Computed values

| Formula | Space group | System | Method | Result |
|---|---|---|---|---|
| SnTeSe4 | C2/m, No. 12 | at a temperature of 600 K | r2SCAN+rVV10 | lattice thermal conductivity κL in the a direction 0.64 W m⁻¹ K⁻¹; b-axis lattice thermal conductivity 2.7 W m⁻¹ K⁻¹; lattice thermal conductivity κl in the c direction 2.5 W m⁻¹ K⁻¹ |
| Ba2Sc2O5 (barium scandium oxide) | P4/mmm, No. 123 | - | PBEsol | VRH shear modulus G 47.33 GPa; E_VRH 125.1 GPa; C11 175.8 GPa; C12 142.9 GPa; C13 68.17 GPa |
| Sc10Pb4N3 (scandium lead nitride) | I4/mmm, No. 139 | - | r²SCAN | magnetic moment per atom 0.00 μB/atom |
| AgZnInF6 (silver zinc indium fluoride) | P-31c, No. 163 | - | r²SCAN | rms vibrational amplitude of fluorine in the c direction at 298 K 0.164 Å; root-mean-square displacement of fluorine perpendicular to the c axis at 298 K 0.144 Å |